Calculated properties

DFT-r2SCAN run on monoclinic Li6TlPb3 in P21/m finished: volume of the unit cell (Z = 2) = 416.0 Å³
DFT-r2SCAN run on orthorhombic Sr3ZnIn in Cmcm finished: volume of the unit cell = 727.0 Å³, number of atoms in the cell = 20, volume per atom = 36.35 Å³
MACE-MPA-0 (machine-learned potential) run on Li2IrFeO4 in R-3m finished: volume of the unit cell (hexagonal axes, 24 atoms) = 239.7 Å³, volume per atom = 9.989 Å³
PBE+D3(BJ) run on rhombohedral W2S3Se in R3m finished: volume of the unit cell (hexagonal axes) = 323.5 Å³, number of formula units Z = 3
DFT-r2SCAN run on tetragonal HgCd3Te4 in I-42m finished: volume of the unit cell = 528.2 Å³, number of formula units Z = 2
HSEsol run on cubic AgMg26Se26I in F-43m finished: volume of the unit cell (216 atoms) = 5657 Å³, volume per atom = 26.19 Å³
DFT-r2SCAN run on monoclinic Th3Ir2Ge4 in C2/m finished: volume of the unit cell = 393.3 Å³, number of formula units Z = 2
r²SCAN+rVV10 run on tetragonal Rb4IBr3 in I4/mmm finished: volume of the unit cell (16 atoms) = 679.2 Å³, volume per atom = 42.45 Å³
MS-B86bl run on monoclinic Ba2LuWO6 in C2/m finished: volume of the unit cell (Z = 2) = 294.6 Å³
r²SCAN+rVV10 run on monoclinic CuCd2GaSe2S2 in Cm finished: volume of the unit cell (16 atoms) = 389.0 Å³
PBE+D3(BJ) run on hexagonal MoWP2I2 in P-6m2 finished: volume of the unit cell (6 atoms) = 119.6 Å³, volume per atom = 19.93 Å³
DFT-r2SCAN run on orthorhombic W5Mo in Cmmm finished: volume of the unit cell = 191.1 Å³, number of formula units Z = 2
MACE-MPA-0 (machine-learned potential) run on tetragonal ZrSiO4 in I-4m2 finished: volume of the unit cell (12 atoms) = 141.7 Å³, volume per atom = 11.81 Å³
DFT-r2SCAN run on hexagonal SnNb3Se6 in P6322 finished: volume of the unit cell = 481.0 Å³, number of atoms in the cell = 20
DFT-HSE06 run on orthorhombic Co2Cu3Al3 in Pmmm (remark: doubtful) finished: volume of the unit cell (Z = 1) = 102.3 Å³
optPBE-vdW run on orthorhombic Ti2VSi2Ge in Cmmm finished: volume of the unit cell = 177.2 Å³, number of formula units Z = 2
r²SCAN+rVV10 run on orthorhombic K2Li2Be3F10 in P21212 finished: volume of the unit cell = 536.5 Å³, number of formula units Z = 2
DFT-r2SCAN run on Sr2Sc4SO7 in C2/m finished: volume of the unit cell (28 atoms) = 384.5 Å³, volume per atom = 13.73 Å³
DFT-r2SCAN run on orthorhombic Sc2Ni2Zn in Immm finished: volume of the unit cell = 156.5 Å³, number of atoms in the cell = 10, volume per atom = 15.65 Å³
DFT-r2SCAN run on monoclinic Sr4CaSi2 in P21/m finished: volume of the unit cell (Z = 6) = 1475 Å³
DFT-PBEsol run on orthorhombic RuS2 in Pnnm finished: volume of the unit cell (Z = 2) = 89.91 Å³
r²SCAN+U run on orthorhombic NiCr2O4 in Ima2 finished: volume of the unit cell (Z = 4) = 289.0 Å³, volume per atom = 10.32 Å³
DFT-PBE run on Co4Pt2TiNiAl8 in Imm2 finished: volume of the unit cell = 420.2 Å³, number of formula units Z = 2, volume per atom = 13.13 Å³
DFT (LDA) run on monoclinic Ag2CuGaF6 in C2/m finished: volume of the unit cell (Z = 2) = 249.1 Å³, volume per atom = 12.46 Å³
DFT-PBE run on Ru11Mo in Pmm2 finished: volume of the unit cell (Z = 1) = 166.8 Å³
PET-OMAD-S (machine-learned potential) run on rhombohedral V3Ru3Ga2 in R3m finished: volume of the unit cell (hexagonal axes) = 316.7 Å³, number of formula units Z = 3
DFT-r2SCAN run on Pb7SnS6Se2 in P2/m finished: volume of the unit cell = 433.7 Å³, number of formula units Z = 1, volume per atom = 27.11 Å³
DFT-r2SCAN run on orthorhombic Pb3O2Se in Cmcm finished: volume of the unit cell (24 atoms) = 594.2 Å³, volume per atom = 24.76 Å³
DFT-r2SCAN run on tetragonal TlCu6S4 in I4/mmm finished: volume of the unit cell (22 atoms) = 366.7 Å³
PBE+U run on CsGdF4 in Pnma finished: volume of the unit cell = 415.2 Å³, number of atoms in the cell = 24
DFT-PBEsol run on cubic Sr3AsBr3 in Pm-3m finished: volume of the unit cell = 235.8 Å³, number of atoms in the cell = 7, volume per atom = 33.69 Å³
rVV10 run on tetragonal SnPb3O4 in I4mm finished: volume of the unit cell = 324.0 Å³, number of atoms in the cell = 16